r²SCAN+rVV10 run on Nb2O5 (niobia) (space group Pmmn, orthorhombic) finished: unit cell volume = 194.9 Å³, number of formula units Z = 2